With PBEsol, we obtain for rhombohedral Ru2GeO (R3m, #160) a lowest q = 0 optical phonon frequency ν_opt (minus sign if imaginary) of 38.81 cm^-1.
With PBEsol, we obtain for rhombohedral Ga5B3As8 (R3m, #160) a lowest q = 0 optical phonon frequency ν_opt (minus sign if imaginary) of 35.29 cm^-1, an average lattice thermal conductivity at room temperature of 23.19 W/(m K), a lattice thermal conductivity perpendicular to the c axis at room temperature of 25.97 W/(m K), a phonon thermal conductivity along the c-axis at room temperature of 17.63 W/(m K) and an average κL at room temperature (isotopically pure) of 23.75 W/(m K).
With PET-OMAD-S (machine-learned potential), we obtain for 2H-carborundum a lowest q = 0 optical phonon frequency ν_opt (minus sign if imaginary) of 258.5 cm^-1.
With PBEsol, we obtain for tetragonal BaZn3Si (I4mm, #107) a lowest q = 0 optical phonon frequency ν_opt (minus sign if imaginary) of 86.50 cm^-1, a 300 K lattice-scattering resistivity in the basal plane of 23.95 μΩ cm, a c-axis resistivity due to electron-phonon scattering at room temperature of 25.76 μΩ cm, a λep of 0.516 and a mean free path le of conduction electrons at room temperature of 6.308 nm.